Simulation summary

Ge₃Sn in P4̄m2 by PET-MAD-S 1.6 (machine-learned potential) -> volume of the unit cell (4 atoms) 104.0 Å³